First-principles data

We ran hybrid DFT (HSE06) on TaCu (P-6m2) and found that its unit-cell volume is 30.97 Å³ and its number of atoms in the cell is 2.

When Al₄Ga₃P₇ (I4̄m2, #119) is calculated with DFT-PBEsol, the unit cell volume (28 atoms) is 569.0 Å³.

We ran r2SCAN+rVV10 on RbTl4Cl5 (Immm) and found that its cell volume V (20 atoms) is 654.2 Å³ and its volume per atom is 32.71 Å³.

When PtSi₂P₄ (P3, #143) is calculated with r2SCAN+rVV10, the conventional cell volume is 526.1 Å³ and the number of atoms in the cell is 28.